Computed values

DFT-PBE predicts that rock-salt ScS in Fm-3m has a density of states within about 0.2 eV of the Fermi energy of 0.509 states/eV per atom, a Fermi-surface average of vF of 7.490 10⁵ m/s, a free-carrier plasma energy averaged over all directions of 6.772 eV and a directionally averaged resistivity–mean free path product of 8.478 10⁻¹⁶ Ω m².
PW91 gives A15 V3Sb (remark: doubtful) a density of states within about 0.2 eV of the Fermi energy of 0.604 states/eV per atom.
DFT-PBEsol gives PtRu3 in P-6m2 a density of states within about 0.2 eV of the Fermi energy of 0.832 states/eV per atom, a Fermi-surface average of vF of 5.002 10⁵ m/s, a free-carrier plasma energy averaged over all directions of 6.878 eV, an in-plane Drude plasma frequency of 7.632 eV, a c-axis unscreened plasma energy of 5.041 eV and a directionally averaged resistivity–mean free path product of 6.232 10⁻¹⁶ Ω m².
RPBE gives TiNi2B in Fm-3m a density of states within about 0.2 eV of the Fermi energy of 0.756 states/eV per atom and a Fermi-surface average of vF of 2.488 10⁵ m/s.